Simulation summary

Electron transport in C<sub>2</sub>H<sub>2</sub>N<sub>8</sub>O<sub>3</sub>Pb in No. 15 was studied in r2SCAN+SOC, where its S at carrier concentration 1e+18 cm⁻³ and T = 600 K equals -723 μV/K, its S at carrier concentration 1e+19 cm⁻³ and T = 600 K equals -524 μV/K, its S at carrier concentration 1e+20 cm⁻³ and T = 600 K equals -326 μV/K and its S at carrier concentration 1e+21 cm⁻³ and T = 600 K equals -132 μV/K. Electrons in γ-InSe in R3m was studied in HSE06+SOC, where its S at carrier concentration 1e+18 cm⁻³ and T = 600 K equals -321 μV/K, its S at carrier concentration 1e+19 cm⁻³ and T = 600 K equals -144 μV/K and its S at carrier concentration 1e+20 cm⁻³ and T = 600 K equals -51 μV/K. Within r2SCAN+SOC, electron transport in SrAg<sub>2</sub>O<sub>4</sub> in No. 88 (remark: The undoped crystal's own electrons and holes change the coefficient by 10 μV/K or more up to 10¹⁸ per cm³ at 900 K, and the second set's often at heavier doping and lower temperature too. Those values hang on the gap, and on giving electrons and holes the same relaxation time. r2SCAN usually makes a gap too narrow. HSE06 gives these bands a gap of 2.47 eV) is found to have a S at carrier concentration 1e+18 cm⁻³ and T = 600 K of -725 μV/K, a S at carrier concentration 1e+19 cm⁻³ and T = 600 K of -527 μV/K, a S at carrier concentration 1e+20 cm⁻³ and T = 600 K of -329 μV/K and a S at carrier concentration 1e+21 cm⁻³ and T = 600 K of -138 μV/K. Electron transport in BaMg<sub>2</sub>Pb<sub>2</sub> in No. 129 was studied in r2SCAN+SOC (remark: The undoped crystal's own electrons and holes change the coefficient by 10 μV/K or more up to 10²⁰ per cm³ at 300 K, up to 10²¹ at 600 K and up to 10²¹ at 900 K, and the second set's often at heavier doping and lower temperature too. Those values hang on the overlap, and on giving electrons and holes the same relaxation time. r2SCAN can close a real gap. HSE06 gives these bands no gap), where its S at carrier concentration 1e+18 cm⁻³ and T = 600 K equals -36 μV/K, its S at carrier concentration 1e+19 cm⁻³ and T = 600 K equals -36 μV/K, its S at carrier concentration 1e+20 cm⁻³ and T = 600 K equals -32 μV/K and its S at carrier concentration 1e+21 cm⁻³ and T = 600 K equals -7 μV/K. Electron transport in Li<sub>2</sub>C<sub>2</sub>O<sub>4</sub> (lithium oxalate) in No. 14 was studied in HSE06+SOC, where its S at carrier concentration 1e+18 cm⁻³ and T = 600 K equals -770 μV/K, its S at carrier concentration 1e+19 cm⁻³ and T = 600 K equals -572 μV/K, its S at carrier concentration 1e+20 cm⁻³ and T = 600 K equals -373 μV/K and its S at carrier concentration 1e+21 cm⁻³ and T = 600 K equals -177 μV/K. Holes in Sr<sub>4</sub>Ta<sub>2</sub>O<sub>9</sub> in No. 176 was studied in r2SCAN+SOC (remark: The holes are so heavy that they may hop rather than move in bands, which the calculation assumes), where its S at carrier concentration 1e+18 cm⁻³ and T = 600 K equals 804 μV/K, its S at carrier concentration 1e+19 cm⁻³ and T = 600 K equals 606 μV/K, its S at carrier concentration 1e+20 cm⁻³ and T = 600 K equals 407 μV/K and its S at carrier concentration 1e+21 cm⁻³ and T = 600 K equals 207 μV/K. Electrons in Ba2SrCaSe4 in P2/m was studied in r2SCAN+SOC, where its S at carrier concentration 1e+18 cm⁻³ and T = 600 K equals -585 μV/K, its S at carrier concentration 1e+19 cm⁻³ and T = 600 K equals -388 μV/K, its S at carrier concentration 1e+20 cm⁻³ and T = 600 K equals -200 μV/K and its S at carrier concentration 1e+21 cm⁻³ and T = 600 K equals -64 μV/K. Within r2SCAN+SOC, electron transport in BaGaAlSe<sub>4</sub> in No. 125 is found to have a S at carrier concentration 1e+18 cm⁻³ and T = 600 K of -450 μV/K, a S at carrier concentration 1e+19 cm⁻³ and T = 600 K of -256 μV/K and a S at carrier concentration 1e+20 cm⁻³ and T = 600 K of -101 μV/K. Electron transport in ordered Mg<sub>0.25</sub>Zn<sub>0.75</sub>S in No. 215 was studied in HSE06+SOC, where its S at carrier concentration 1e+18 cm⁻³ and T = 600 K equals -388 μV/K, its S at carrier concentration 1e+19 cm⁻³ and T = 600 K equals -200 μV/K and its S at carrier concentration 1e+20 cm⁻³ and T = 600 K equals -64 μV/K. Holes in C<sub>8</sub>H<sub>8</sub>O<sub>4</sub>Zn in No. 2 was studied in HSE06+SOC (remark: The holes are so heavy that they may hop rather than move in bands, which the calculation assumes), where its S at carrier concentration 1e+18 cm⁻³ and T = 600 K equals 748 μV/K, its S at carrier concentration 1e+19 cm⁻³ and T = 600 K equals 549 μV/K, its S at carrier concentration 1e+20 cm⁻³ and T = 600 K equals 350 μV/K and its S at carrier concentration 1e+21 cm⁻³ and T = 600 K equals 142 μV/K. Within HSE06+SOC, holes in K<sub>2</sub>AlF<sub>5</sub> (potassium pentafluoroaluminate) in No. 123 (remark: The holes are so heavy that they may hop rather than move in bands, which the calculation assumes) is found to have a S at carrier concentration 1e+18 cm⁻³ and T = 600 K of 816 μV/K, a S at carrier concentration 1e+19 cm⁻³ and T = 600 K of 618 μV/K, a S at carrier concentration 1e+20 cm⁻³ and T = 600 K of 419 μV/K and a S at carrier concentration 1e+21 cm⁻³ and T = 600 K of 220 μV/K. Within r2SCAN+SOC, electron transport in CaCuScSeS<sub>2</sub> in No. 63 (remark: The undoped crystal's own electrons and holes change the coefficient by 10 μV/K or more up to 10¹⁸ per cm³ at 900 K, and the second set's often at heavier doping and lower temperature too. Those values hang on the gap, and on giving electrons and holes the same relaxation time. r2SCAN usually makes a gap too narrow. HSE06 gives these bands a gap of 1.64 eV) is found to have a S at carrier concentration 1e+18 cm⁻³ and T = 600 K of -619 μV/K, a S at carrier concentration 1e+19 cm⁻³ and T = 600 K of -422 μV/K, a S at carrier concentration 1e+20 cm⁻³ and T = 600 K of -231 μV/K and a S at carrier concentration 1e+21 cm⁻³ and T = 600 K of -83 μV/K. Within HSE06+SOC, electron transport in C<sub>8</sub>H<sub>10</sub>K<sub>4</sub>O<sub>13</sub> in No. 5 (remark: The electrons are so heavy that they may hop rather than move in bands, which the calculation assumes) is found to have a S at carrier concentration 1e+18 cm⁻³ and T = 600 K of -754 μV/K, a S at carrier concentration 1e+19 cm⁻³ and T = 600 K of -556 μV/K, a S at carrier concentration 1e+20 cm⁻³ and T = 600 K of -357 μV/K and a S at carrier concentration 1e+21 cm⁻³ and T = 600 K of -158 μV/K. Within r2SCAN+SOC, holes in rosiaite-type strontium metaantimonate (remark: The holes are so heavy that they may hop rather than move in bands, which the calculation assumes) is found to have a S at carrier concentration 1e+18 cm⁻³ and T = 600 K of 847 μV/K, a S at carrier concentration 1e+19 cm⁻³ and T = 600 K of 649 μV/K, a S at carrier concentration 1e+20 cm⁻³ and T = 600 K of 451 μV/K and a S at carrier concentration 1e+21 cm⁻³ and T = 600 K of 255 μV/K. Within r2SCAN+SOC, holes in LiSiBO4 in I-4 is found to have a S at carrier concentration 1e+18 cm⁻³ and T = 600 K of 857 μV/K, a S at carrier concentration 1e+19 cm⁻³ and T = 600 K of 659 μV/K, a S at carrier concentration 1e+20 cm⁻³ and T = 600 K of 461 μV/K and a S at carrier concentration 1e+21 cm⁻³ and T = 600 K of 266 μV/K. Within r2SCAN+SOC, holes in ZrSiSe (zirconium silicon selenide) in No. 129 (remark: The undoped crystal's own electrons and holes change the coefficient by 10 μV/K or more up to 10²⁰ per cm³ at 300 K, up to 10²⁰ at 600 K and up to 10²¹ at 900 K, and the second set's often at heavier doping and lower temperature too. Those values hang on the overlap, and on giving electrons and holes the same relaxation time. r2SCAN can close a real gap. HSE06 gives these bands no gap) is found to have a S at carrier concentration 1e+18 cm⁻³ and T = 600 K of 12 μV/K, a S at carrier concentration 1e+19 cm⁻³ and T = 600 K of 14 μV/K, a S at carrier concentration 1e+20 cm⁻³ and T = 600 K of 32 μV/K and a S at carrier concentration 1e+21 cm⁻³ and T = 600 K of 59 μV/K.